Calculated properties

## tetragonal strontium tin oxide (I4/mcm), Sn-on-Sr antisite defect (Sn_Sr), in the growth that favours it most
r²SCAN with HSE06 band edges results
remark: further charges may be stable
defect formation energy with E_F halfway between the VBM and CBM: 0.30 eV